[N12] MoTaV4Zr2Ge4 (I4mm, tetragonal), on the lattice of Zr2Ti4TaMoGe4: density of states within about 0.4 eV of the Fermi level = 0.614 states/eV per atom
[r²SCAN] Rh2Co3Ru3 (Pmm2, orthorhombic): density of states within about 0.4 eV of the Fermi level = 1.052 states/eV per atom, spin polarisation near the Fermi level = -7.46 %, largest spin moment on one atom = 1.997 μB, energy of mixing from Ru3Rh5 and Ru3Co5 in the Pmm2 structure = 11.79 meV/atom
[GGA-PBEsol] GaIn2Y6P3 (C2/m, monoclinic), +1% biaxial strain in the (010) plane, other dimensions held: density of states within about 0.4 eV of the Fermi level = 0.504 states/eV per atom, energy relative to the unstrained cell = 2.394 meV/atom, mean in-plane stress, positive in tension = 1.480 GPa
[GGA-PBEsol] Hf3ZrC2Sn2 (P3m1, trigonal), neutral antisite Zr on the Hf sublattice (site 2 of 3), 32-atom cell: density of states within about 0.4 eV of the Fermi level = 0.359 states/eV per atom